ordered BeSe0.5S0.5 [Pna2_1, No. 33] by r2SCAN => lattice contribution to the thermal conductivity along a at 300 K (Boltzmann transport, r2SCAN functional) 41.49 W/(m·K), BTE-calculated b-direction phonon thermal conductivity κph at 300 K in r2SCAN 40.92 W/(m·K), lattice thermal conductivity along [001] at 300 K obtained by solving the BTE with r2SCAN force constants 47.56 W/(m·K), MFP below which phonons contribute 50% of κ_lat at 300 K (r²SCAN, BTE) 335.0 nm, isotopically pure average lattice thermal conductivity at 300 K (r2SCAN, BTE) 49.72 W/(m·K), r2SCAN BTE 4ph share of heat-carrying phonon scattering at T = 300 K 3.0 %
hexagonal perovskite Ba5Ta4O15 by r2SCAN => lattice contribution to the thermal conductivity along a at 300 K (Boltzmann transport, r2SCAN functional) 3.87 W/(m·K), BTE-calculated b-direction phonon thermal conductivity κph at 300 K in r2SCAN 3.87 W/(m·K), lattice thermal conductivity along [001] at 300 K obtained by solving the BTE with r2SCAN force constants 2.39 W/(m·K), MFP below which phonons contribute 50% of κ_lat at 300 K (r²SCAN, BTE) 13.6 nm, isotopically pure average lattice thermal conductivity at 300 K (r2SCAN, BTE) 3.39 W/(m·K), r2SCAN BTE 4ph share of heat-carrying phonon scattering at T = 300 K 7.5 %
Y2CrSbO7 [Imma, No. 74] by r2SCAN (remark: without scattering by spins) => lattice contribution to the thermal conductivity along a at 300 K (Boltzmann transport, r2SCAN functional) 3.46 W/(m·K), BTE-calculated b-direction phonon thermal conductivity κph at 300 K in r2SCAN 4.18 W/(m·K), lattice thermal conductivity along [001] at 300 K obtained by solving the BTE with r2SCAN force constants 4.19 W/(m·K), isotopically pure average lattice thermal conductivity at 300 K (r2SCAN, BTE) 3.94 W/(m·K), κL along the highest-κ direction at 300 K (r2SCAN, BTE) 4.19 W/(m·K)
zinc-blende MgSe [F-43m] by r2SCAN => lattice contribution to the thermal conductivity along a at 300 K (Boltzmann transport, r2SCAN functional) 26.86 W/(m·K), BTE-calculated b-direction phonon thermal conductivity κph at 300 K in r2SCAN 26.86 W/(m·K), lattice thermal conductivity along [001] at 300 K obtained by solving the BTE with r2SCAN force constants 26.86 W/(m·K), MFP below which phonons contribute 50% of κ_lat at 300 K (r²SCAN, BTE) 89.1 nm, isotopically pure average lattice thermal conductivity at 300 K (r2SCAN, BTE) 29.81 W/(m·K), r2SCAN BTE 4ph share of heat-carrying phonon scattering at T = 300 K 16.0 %
Ge2SiAs3 [C2/m, No. 12] by r2SCAN+D4 => lattice contribution to the thermal conductivity along a at 300 K (Boltzmann transport, r2SCAN functional) 5.69 W/(m·K), BTE-calculated b-direction phonon thermal conductivity κph at 300 K in r2SCAN 37.64 W/(m·K), lattice thermal conductivity along [001] at 300 K obtained by solving the BTE with r2SCAN force constants 7.67 W/(m·K), r2SCAN BTE 4ph share of heat-carrying phonon scattering at T = 300 K 6.0 %, MFP below which phonons contribute 50% of κ_lat at 300 K (r²SCAN, BTE) 130.4 nm, isotopically pure average lattice thermal conductivity at 300 K (r2SCAN, BTE) 18.82 W/(m·K)
Ca3MgO4 [Cmmm] by r2SCAN => lattice contribution to the thermal conductivity along a at 300 K (Boltzmann transport, r2SCAN functional) 7.49 W/(m·K), BTE-calculated b-direction phonon thermal conductivity κph at 300 K in r2SCAN 6.84 W/(m·K), lattice thermal conductivity along [001] at 300 K obtained by solving the BTE with r2SCAN force constants 7.61 W/(m·K), MFP below which phonons contribute 50% of κ_lat at 300 K (r²SCAN, BTE) 35.7 nm, isotopically pure average lattice thermal conductivity at 300 K (r2SCAN, BTE) 7.37 W/(m·K), r2SCAN BTE 4ph share of heat-carrying phonon scattering at T = 300 K 22.0 %
Ce5Hf2O12 [C2/m] by r2SCAN (remark: without scattering by electrons or spins) => lattice contribution to the thermal conductivity along a at 300 K (Boltzmann transport, r2SCAN functional) 4.13 W/(m·K), BTE-calculated b-direction phonon thermal conductivity κph at 300 K in r2SCAN 5.73 W/(m·K), lattice thermal conductivity along [001] at 300 K obtained by solving the BTE with r2SCAN force constants 4.23 W/(m·K), isotopically pure average lattice thermal conductivity at 300 K (r2SCAN, BTE) 4.70 W/(m·K), κL along the highest-κ direction at 300 K (r2SCAN, BTE) 5.73 W/(m·K)
K2MgTe2 [Ibam] by r2SCAN+rVV10 => lattice contribution to the thermal conductivity along a at 300 K (Boltzmann transport, r2SCAN functional) 0.84 W/(m·K), BTE-calculated b-direction phonon thermal conductivity κph at 300 K in r2SCAN 0.57 W/(m·K), lattice thermal conductivity along [001] at 300 K obtained by solving the BTE with r2SCAN force constants 1.35 W/(m·K), MFP below which phonons contribute 50% of κ_lat at 300 K (r²SCAN, BTE) 14.5 nm, isotopically pure average lattice thermal conductivity at 300 K (r2SCAN, BTE) 0.94 W/(m·K), r2SCAN BTE 4ph share of heat-carrying phonon scattering at T = 300 K 15.6 %
HgGaSbTe [R3m, No. 160] by r2SCAN+rVV10 (remark: without scattering by electrons) => lattice contribution to the thermal conductivity along a at 300 K (Boltzmann transport, r2SCAN functional) 2.17 W/(m·K), BTE-calculated b-direction phonon thermal conductivity κph at 300 K in r2SCAN 2.17 W/(m·K), lattice thermal conductivity along [001] at 300 K obtained by solving the BTE with r2SCAN force constants 1.21 W/(m·K), isotopically pure average lattice thermal conductivity at 300 K (r2SCAN, BTE) 1.86 W/(m·K), κL along the highest-κ direction at 300 K (r2SCAN, BTE) 2.17 W/(m·K)
PtSnO4 [Pmn21] by r2SCAN => lattice contribution to the thermal conductivity along a at 300 K (Boltzmann transport, r2SCAN functional) 51.68 W/(m·K), BTE-calculated b-direction phonon thermal conductivity κph at 300 K in r2SCAN 24.43 W/(m·K), lattice thermal conductivity along [001] at 300 K obtained by solving the BTE with r2SCAN force constants 27.11 W/(m·K), MFP below which phonons contribute 50% of κ_lat at 300 K (r²SCAN, BTE) 82.5 nm, isotopically pure average lattice thermal conductivity at 300 K (r2SCAN, BTE) 35.34 W/(m·K), r2SCAN BTE 4ph share of heat-carrying phonon scattering at T = 300 K 4.0 %
ordered Sr0.25Ca0.75O [Pm-3m, No. 221] by r2SCAN => lattice contribution to the thermal conductivity along a at 300 K (Boltzmann transport, r2SCAN functional) 10.97 W/(m·K), BTE-calculated b-direction phonon thermal conductivity κph at 300 K in r2SCAN 10.97 W/(m·K), lattice thermal conductivity along [001] at 300 K obtained by solving the BTE with r2SCAN force constants 10.97 W/(m·K), MFP below which phonons contribute 50% of κ_lat at 300 K (r²SCAN, BTE) 71.3 nm, isotopically pure average lattice thermal conductivity at 300 K (r2SCAN, BTE) 11.05 W/(m·K), r2SCAN BTE 4ph share of heat-carrying phonon scattering at T = 300 K 9.3 %
LaBS3 [Pna2_1, No. 33] by r2SCAN => lattice contribution to the thermal conductivity along a at 300 K (Boltzmann transport, r2SCAN functional) 1.14 W/(m·K), BTE-calculated b-direction phonon thermal conductivity κph at 300 K in r2SCAN 1.62 W/(m·K), lattice thermal conductivity along [001] at 300 K obtained by solving the BTE with r2SCAN force constants 2.15 W/(m·K), MFP below which phonons contribute 50% of κ_lat at 300 K (r²SCAN, BTE) 33.2 nm, isotopically pure average lattice thermal conductivity at 300 K (r2SCAN, BTE) 1.65 W/(m·K), r2SCAN BTE 4ph share of heat-carrying phonon scattering at T = 300 K 7.0 %